First-principles data

r2SCAN+U predicts that CsSrUBr6 (P-31c, trigonal) has a magnetic moment of 0.33 μB per atom. LDA predicts that CrRh2S4 (Fd-3m, cubic) has a magnetic moment of 0.00 μB per atom.